DFT results

LiNiO2 (P4/mmm) / GGA-PBEsol (remark: doubtful) / volume of the unit cell (Z = 1): 31.01 Å³
Hf4TeS3O20 (Pm) / SevenNet-l3i5 (machine-learned potential) / cell volume (Z = 1): 462.4 Å³
LaAuO2 (R-3m) / PET-OMAD-S (machine-learned potential) / cell volume (hexagonal axes, 12 atoms): 227.0 Å³ / volume per atom: 18.92 Å³
SiWO5 (I4mm) / PET-OMAD-S+D3(BJ) (machine-learned potential) / volume of the unit cell (Z = 2): 205.0 Å³ / volume per atom: 14.64 Å³
La2HfN2S2 (P-6m2) / r2SCAN meta-GGA / unit cell volume (Z = 1): 141.5 Å³
MoW3S4Se4 (P1) / HSE06+D3(BJ) / cell volume V: 214.0 Å³ / number of formula units Z: 1 / volume per atom: 17.83 Å³
RuZn2H6 (Fm-3m) / r2SCAN meta-GGA / cell volume V (36 atoms): 269.3 Å³ / volume per atom: 7.480 Å³
HfZr2GeO8 (P-42m) / r2SCAN meta-GGA / cell volume V (Z = 1): 129.3 Å³
Ca2Ni6SnC (R-3m) / GGA-PBEsol / cell volume (hexagonal axes): 441.8 Å³ / number of formula units Z: 3
NaMo2O5 (C2/m) / r2SCAN meta-GGA / conventional cell volume (Z = 4): 378.6 Å³ / volume per atom: 11.83 Å³
Ba6N3I2Cl (P-3m1) / r2SCAN+rVV10 / volume of the unit cell (Z = 1): 359.0 Å³
VPtAl2 (P4/mmm) / PET-OMAD-S (machine-learned potential) / volume of the conventional unit cell (Z = 1): 56.28 Å³
spinel Sn3N4 (Fd-3m) / GGA-PBEsol / cell volume V (Z = 8): 744.6 Å³ / volume per atom: 13.30 Å³
LaZnInGa2 (Imm2) / HSE06 hybrid DFT / conventional cell volume (Z = 2): 217.0 Å³
Hf5Ru4In (P4/mmm) / PET-OMat-S (machine-learned potential) / cell volume V (10 atoms): 181.8 Å³
YTaO4 (P-4m2) / GGA-PBEsol / unit-cell volume (6 atoms): 67.12 Å³
Rb2PbS2 (Ibam) / HSE06 hybrid DFT / unit cell volume: 736.5 Å³ / number of formula units Z: 4
Li2BeSn (F-43m) / DFT-LDA / unit cell volume (Z = 4): 223.7 Å³ / volume per atom: 13.98 Å³
Zr2SnS2Se4 (P3m1) / HSE06+D3(BJ) / cell volume (9 atoms): 208.1 Å³ / volume per atom: 23.12 Å³
MnCoFe6Pt2Ni6 (Cm) / GGA-PBEsol / volume of the conventional unit cell (Z = 2): 368.4 Å³
InGaN2 (P-4m2) / DFT-LDA / unit cell volume: 51.68 Å³ / number of formula units Z: 1
ordered In2Si1.5Ge0.5O7 (P1) / GGA-PBEsol (remark: doubtful: the cell isn't fully relaxed) / unit cell volume: 267.4 Å³ / number of atoms in the cell: 22
In2Te3 (Cmc21) / rev-vdW-DF2 / unit cell volume (20 atoms): 683.0 Å³
Li2KAsI6 (R-3) / GGA-PBEsol / unit cell volume (hexagonal axes, 30 atoms): 1123 Å³ / volume per atom: 37.43 Å³